Simulation summary

* orthorhombic zirconium monogermanide (110)/cubic SiGe(110): r2SCAN+rVV10 with HSE06 band edges (remark: this method failed a lab check: a barrier's change between two metals on one substrate) electron barrier 0.39 eV, hole barrier 0.62 eV
* LaHfNbIr$_{2}$ [#119]: DFT (r2SCAN) mean Bader charge (La) 1.49 e, mean Bader charge (Hf) 1.49 e, mean Bader charge (Nb) 1.06 e, mean Bader charge (Ir) -2.02 e
* cubic Y2O3 [Ia-3], Al on Y's site, site 8a at 0 0 0: r2SCAN with HSE06 band edges (remark: further charges may be stable) transition level above valence band (+1/0) 1.07 eV, transition level below conduction band (+1/0) 4.58 eV
* Ag$_{3}$Ga$_{3}$Sn [#194]: DFT (r2SCAN) plasma frequency 6.09 eV, rms Fermi velocity 8.80 ×10⁵ m/s, resistivity times mean free path 12.7 ×10⁻¹⁶ Ω m², lowest plasma frequency 5.66 eV, highest plasma frequency 6.87 eV, resistivity times mean free path along best axis 9.94 ×10⁻¹⁶ Ω m²